ZnCa (010) surface (space group Cmcm), outermost layer Ca, subsurface Zn by r2SCAN -> surface energy σ 0.5 J/m2
CuPdZrMg (110) surface (space group F-43m), d_slab = 13.6 Å by PET-OMat-S (machine-learned potential) -> surface energy σ 1.3 J/m2
Ti4C3O (0001) surface (space group R-3m) by r2SCAN -> surface energy σ 1.4 J/m2
Be7GeN6 (111) surface (space group C222) by r2SCAN (remark: may be polar) -> surface energy σ 1.9 J/m2
YSbF8 (100) surface (space group P21/m), outermost layer F, subsurface a half layer of F and Sb by r2SCAN -> surface energy σ 0.1 J/m2
AgAuCa4N2 (010) surface (space group Amm2), d_slab = 7.0 Å by r2SCAN -> surface energy σ 1.2 J/m2
Al2Ga4P4S3 (100) surface (space group Pmn21) by r2SCAN -> surface energy σ 0.8 J/m2
PtCaP (110) surface (space group P213), d_slab = 8.7 Å by PBEsol -> surface energy σ 1.0 J/m2
ε-Bi2O3 (100) surface (space group Pccn), outermost layer Bi, subsurface O by r2SCAN -> surface energy σ 0.2 J/m2
Co2CaSi3 (201) surface (space group Cmcm), spin polarization neglected by r2SCAN -> surface energy σ 1.5 J/m2
AlGa3P3Sb (11-20) surface (space group R3m), d_slab = 7.9 Å by sX-LDA (remark: doubtful: it includes the strain energy of another functional's geometry) -> surface energy σ 0.8 J/m2
BeCo (310) surface (space group Pm-3m) by r2SCAN -> surface energy σ 2.4 J/m2